{"formula": "SnSSe", "sg": "P3m1", "case": "neutral S-on-Sn antisite (site 3 of 4), 36-atom cell, from the pure elements", "xc": "r²SCAN+D3(BJ)", "formation energy [eV]": 2.44}
{"formula": "Pd1 Se4 Sn1", "case": "neutral Se monovacancy (V_Se) (next to 2 Pd and 1 Sn) in a sheet, relative to the pure elements, supercell of 36 atoms", "xc": "rev-vdW-DF2", "remark": "doubtful: it includes the strain energy of another functional's geometry", "formation energy [eV]": 1.16}
{"formula": "B1 Se4 Y5", "sg": "I4/m, tetragonal", "case": "neutral Se-on-B antisite (Se_B), relative to the pure elements, supercell of 40 atoms", "xc": "optB88-vdW", "remark": "doubtful: it includes the strain energy of another functional's geometry", "formation energy [eV]": -2.45}
{"formula": "In7GaSe6S2", "sg": "P3m1", "case": "neutral Ga-on-In antisite (site 7 of 7), 48-atom cell, from the pure elements", "xc": "r²SCAN+D4", "formation energy [eV]": 0.02}
{"formula": "Hf2 Mg2 Pt3", "sg": "R3m, rhombohedral", "case": "neutral Hf-on-Mg antisite (Hf_Mg) (13-fold site), relative to the pure elements, supercell of 28 atoms", "xc": "PET-OMAD-S (machine-learned potential)", "formation energy [eV]": 0.32}
{"formula": "H1 I1 O1 Pb1", "sg": "C2/m, monoclinic", "case": "neutral I monovacancy (V_I), relative to the pure elements, supercell of 32 atoms", "xc": "r²SCAN+rVV10", "formation energy [eV]": 3.38}
{"formula": "LaPt2B", "sg": "P6222", "case": "neutral La vacancy, La-rich", "xc": "r²SCAN", "formation energy [eV]": 3.83}
{"formula": "Al1 Fe1 Ga1", "sg": "I4mm, tetragonal", "case": "neutral Fe monovacancy (V_Fe), relative to the pure elements, supercell of 27 atoms", "xc": "HSE", "remark": "doubtful: it includes the strain energy of another functional's geometry", "formation energy [eV]": 1.05}